Simulation summary

Within DFT-r2SCAN, Pt2Nb (Immm) is found to have a C_V,m at 50 K of 26.4 J/(mol K), a C_V,m at 100 K of 54.0 J/(mol K), a C_V,m at 200 K of 68.4 J/(mol K), a C_V,m at 298 K of 72.0 J/(mol K), a C_V,m at 600 K of 74.1 J/(mol K) and a C_V,m at 1000 K of 74.7 J/(mol K).

Sc2O2S (P63/mmc) was studied in DFT-r2SCAN, where its C_V,m at 50 K equals 7.0 J/(mol K), its C_V,m at 100 K equals 34.5 J/(mol K), its C_V,m at 200 K equals 79.0 J/(mol K), its C_V,m at 298 K equals 99.5 J/(mol K), its C_V,m at 600 K equals 117.5 J/(mol K) and its C_V,m at 1000 K equals 122.0 J/(mol K).

Within r2SCAN+rVV10, In2Ba4Te2Se5 (P4/mbm) is found to have a C_V,m at 50 K of 174 J/(mol K), a C_V,m at 100 K of 264 J/(mol K), a C_V,m at 200 K of 307 J/(mol K), a C_V,m at 298 K of 316 J/(mol K), a C_V,m at 600 K of 322 J/(mol K) and a C_V,m at 1000 K of 324 J/(mol K).

Within DFT-r2SCAN, CuPdAsO (P4/nmm) is found to have a C_V,m at 50 K of 26.0 J/(mol K), a C_V,m at 100 K of 55.6 J/(mol K), a C_V,m at 200 K of 81.2 J/(mol K), a C_V,m at 298 K of 90.0 J/(mol K), a C_V,m at 600 K of 97.2 J/(mol K) and a C_V,m at 1000 K of 98.8 J/(mol K).

Within r2SCAN+U, Mn3Ga2O8 (C2/m) is found to have a C_V,m at 50 K of 25 J/(mol K), a C_V,m at 100 K of 79 J/(mol K), a C_V,m at 200 K of 177 J/(mol K), a C_V,m at 298 K of 235 J/(mol K), a C_V,m at 600 K of 296 J/(mol K) and a C_V,m at 1000 K of 313 J/(mol K).

BeHgTe2 (Pna21) was studied in r2SCAN+rVV10, where its C_V,m at 50 K equals 43.2 J/(mol K), its C_V,m at 100 K equals 65.2 J/(mol K), its C_V,m at 200 K equals 83.2 J/(mol K), its C_V,m at 298 K equals 90.8 J/(mol K), its C_V,m at 600 K equals 97.2 J/(mol K) and its C_V,m at 1000 K equals 98.8 J/(mol K).

Within r2SCAN+rVV10, GaGeTe (R-3m) is found to have a C_V,m at 50 K of 27.3 J/(mol K), a C_V,m at 100 K of 49.8 J/(mol K), a C_V,m at 200 K of 66.3 J/(mol K), a C_V,m at 298 K of 70.8 J/(mol K), a C_V,m at 600 K of 73.8 J/(mol K) and a C_V,m at 1000 K of 74.4 J/(mol K).

Within r2SCAN+rVV10, BiInTe2 (R3m) is found to have a C_V,m at 50 K of 70.4 J/(mol K), a C_V,m at 100 K of 90.8 J/(mol K), a C_V,m at 200 K of 97.2 J/(mol K), a C_V,m at 298 K of 98.8 J/(mol K), a C_V,m at 600 K of 99.6 J/(mol K) and a C_V,m at 1000 K of 99.6 J/(mol K).

Within DFT-r2SCAN, AlMnCu2Se4 (I-4) is found to have a C_V,m at 50 K of 65.6 J/(mol K), a C_V,m at 100 K of 127.2 J/(mol K), a C_V,m at 200 K of 173.6 J/(mol K), a C_V,m at 298 K of 186.4 J/(mol K), a C_V,m at 600 K of 196.0 J/(mol K) and a C_V,m at 1000 K of 198.4 J/(mol K).

Within DFT-r2SCAN, Na4Ga3Ge3O12BH4 sodalite is found to have a C_V,m at 50 K of 84 J/(mol K), a C_V,m at 100 K of 219 J/(mol K), a C_V,m at 200 K of 375 J/(mol K), a C_V,m at 298 K of 462 J/(mol K), a C_V,m at 600 K of 575 J/(mol K) and a C_V,m at 1000 K of 626 J/(mol K).

MnNbP (Pnma) was studied in DFT-r2SCAN, where its C_V,m at 50 K equals 9.0 J/(mol K), its C_V,m at 100 K equals 31.8 J/(mol K), its C_V,m at 200 K equals 57.0 J/(mol K), its C_V,m at 298 K equals 65.7 J/(mol K), its C_V,m at 600 K equals 72.3 J/(mol K) and its C_V,m at 1000 K equals 73.8 J/(mol K).

tephroite (Mn2SiO4) was studied in r2SCAN+U, where its C_V,m at 50 K equals 17.5 J/(mol K), its C_V,m at 100 K equals 53.2 J/(mol K), its C_V,m at 200 K equals 100.8 J/(mol K), its C_V,m at 298 K equals 126.7 J/(mol K), its C_V,m at 600 K equals 158.2 J/(mol K) and its C_V,m at 1000 K equals 168.0 J/(mol K). Experiment gives Mn2SiO4 (Pnma) a heat capacity of 31.04 cal/(mol K) (tephroite, 298 K).

YAu2Si2 (I4/mmm) was studied in DFT-r2SCAN, where its C_V,m at 50 K equals 49.5 J/(mol K), its C_V,m at 100 K equals 80.5 J/(mol K), its C_V,m at 200 K equals 107.0 J/(mol K), its C_V,m at 298 K equals 115.5 J/(mol K), its C_V,m at 600 K equals 122.5 J/(mol K) and its C_V,m at 1000 K equals 124.0 J/(mol K).

Within DFT-r2SCAN, Ca6FeN5 (P63/mcm) is found to have a C_V,m at 50 K of 36 J/(mol K), a C_V,m at 100 K of 118 J/(mol K), a C_V,m at 200 K of 212 J/(mol K), a C_V,m at 298 K of 251 J/(mol K), a C_V,m at 600 K of 284 J/(mol K) and a C_V,m at 1000 K of 294 J/(mol K).

CaBa2F6 (Immm) was studied in DFT-r2SCAN, where its C_V,m at 50 K equals 47.7 J/(mol K), its C_V,m at 100 K equals 121.5 J/(mol K), its C_V,m at 200 K equals 186.3 J/(mol K), its C_V,m at 298 K equals 206.1 J/(mol K), its C_V,m at 600 K equals 219.6 J/(mol K) and its C_V,m at 1000 K equals 222.3 J/(mol K).

SnCdTl2Te4 (I-42m) was studied in r2SCAN+rVV10, where its C_V,m at 50 K equals 131.2 J/(mol K), its C_V,m at 100 K equals 173.6 J/(mol K), its C_V,m at 200 K equals 192.0 J/(mol K), its C_V,m at 298 K equals 196.0 J/(mol K), its C_V,m at 600 K equals 198.4 J/(mol K) and its C_V,m at 1000 K equals 199.2 J/(mol K).